Calculated properties

At the r2SCAN meta-GGA level, Sc3Zn2Ga (P4/mmm) shows a plasma frequency of 3.65 eV, a rms Fermi velocity of 3.53 ×10⁵ m/s, a resistivity times mean free path of 15.1 ×10⁻¹⁶ Ω m², a lowest plasma frequency of 3.59 eV, a highest plasma frequency of 3.68 eV and a resistivity times mean free path along best axis of 14.4 ×10⁻¹⁶ Ω m².

At the r2SCAN meta-GGA level, Sc4MgIr5 (P4/mmm) shows a plasma frequency of 5.12 eV, a rms Fermi velocity of 8.30 ×10⁵ m/s, a resistivity times mean free path of 16.6 ×10⁻¹⁶ Ω m², a lowest plasma frequency of 5.08 eV, a highest plasma frequency of 5.22 eV and a resistivity times mean free path along best axis of 15.0 ×10⁻¹⁶ Ω m².